Calculated properties

[PET-OMat-S (machine-learned potential)] Ba2S2Se2V (I4/mmm): cell volume (Z = 2) = 369.9 Å³, volume per atom = 26.42 Å³
[r2SCAN+rVV10] KSnTe2 (I4/mcm): unit-cell volume = 546.2 Å³, number of atoms in the cell = 16, volume per atom = 34.14 Å³
[PET-OMat-S+D3(BJ) (machine-learned potential)] HgS7Zn6 (R3m): cell volume V (hexagonal axes) = 851.6 Å³, number of formula units Z = 3
[GGA-PBEsol] O6SY2 (I-42m): unit cell volume (18 atoms) = 224.5 Å³
[r2SCAN-L] AuCaCuLa (F-43m): cell volume (16 atoms) = 391.1 Å³
[LAK] Ba4O10Ru3 (Cmce): volume of the conventional unit cell = 1049 Å³, number of atoms in the cell = 68
[B3LYP] silicon hexaboride (Pm-3m): unit cell volume (Z = 1) = 70.84 Å³, volume per atom = 10.12 Å³
[r2SCAN meta-GGA] cadmium orthosilicate (Pnma): volume of the unit cell (Z = 4) = 434.3 Å³
[r2SCAN meta-GGA] Ca3NaO6Ru (R-3c): cell volume V (hexagonal axes) = 817.7 Å³, number of atoms in the cell = 66, volume per atom = 12.39 Å³
[PBEsol+D3(BJ)] Cu2HgSnS4 (I-42m): volume of the unit cell (16 atoms) = 329.1 Å³
[PET-OMAD-S (machine-learned potential)] Ge2MoSi2Ti (F222): unit-cell volume (24 atoms) = 342.8 Å³
[r2SCAN meta-GGA] Au3Sc2Zn (P-3m1): unit cell volume = 108.9 Å³, number of formula units Z = 1
[GGA-PBEsol] Br4Cs2I2Th (C2/m): cell volume V (18 atoms) = 733.4 Å³, volume per atom = 40.75 Å³
[HSE06 hybrid DFT] thiogallate-type cadmium aluminum sulfide: conventional cell volume = 320.6 Å³, number of atoms in the cell = 14
[r2SCAN meta-GGA] Ga2Al3NP4 (R3m): cell volume (hexagonal axes, 30 atoms) = 547.2 Å³
[GGA-PBEsol] AsCu6N (Fm-3m): cell volume V (Z = 4) = 565.7 Å³
[WC] AgAsSc2Se2 (I-4m2): cell volume V = 324.6 Å³, number of formula units Z = 2
[r2SCAN meta-GGA] LiNa3O6Sn2 (C2/m): volume of the conventional unit cell = 275.3 Å³, number of formula units Z = 2
[GGA-PBE] antiperovskite BPbSc3: unit cell volume = 102.8 Å³, number of formula units Z = 1
[r2SCAN meta-GGA] Ti2NbP (Pnma): cell volume V = 250.1 Å³, number of formula units Z = 4
[SCAN] orthorhombic heptachromium tricarbide: conventional cell volume (40 atoms) = 366.8 Å³
[r2SCAN-L] GaZn2 (P-3m1): volume of the conventional unit cell (Z = 1) = 47.34 Å³, volume per atom = 15.78 Å³
[DFT-LDA] Mo4O15Y2 (P2_1/c): volume of the unit cell = 632.5 Å³, number of atoms in the cell = 42
[r2SCAN meta-GGA] VW2Mn5B2 (P4/mbm): unit cell volume (20 atoms) = 214.8 Å³, volume per atom = 10.74 Å³
[HSE06 hybrid DFT] MoO6Sc2 (I-42m): cell volume V (18 atoms) = 218.7 Å³, volume per atom = 12.15 Å³
[r2SCAN meta-GGA] P4Sr3W (R3m): cell volume V (hexagonal axes, Z = 3) = 654.7 Å³
[r2SCAN meta-GGA] TiTc (Pm-3m): volume of the conventional unit cell (2 atoms) = 29.52 Å³
[r2SCAN+D3(BJ)] GeLaTe3 (P-31m): cell volume (10 atoms) = 369.1 Å³
[r2SCAN meta-GGA] PdRh2Sn2 (P4/mbm): unit cell volume (Z = 2) = 171.8 Å³, volume per atom = 17.18 Å³
[r2SCAN+rVV10] Be3Se4Zn (P3m1): unit-cell volume (8 atoms) = 147.2 Å³
[r2SCAN meta-GGA] Ga2Rh5Y3 (P4/mbm): cell volume V = 356.4 Å³, number of atoms in the cell = 20
[r2SCAN+U] Ca2CoMoO6 (P2_1/c): unit-cell volume (20 atoms) = 231.2 Å³